Calculated properties

Task: estimate the r2SCAN result for the (114) surface of Ti4Ga2AlGe5 [I-4m2].
Answer: surface energy 1.50 J/m2